Computed values

PBEsol run on Si: silicon with 3 B added and 2 Si removed, in charge state −1, structure 6e489c finished: relative energy (starting structure = 0) = -0.02 eV